First-principles data

Q: What does DFT-r2SCAN give for Cu<sub>3</sub>NbO<sub>8</sub>Ta (space group P1)?
A: The cohesive energy with spin-orbit coupling is 5.64 eV/atom.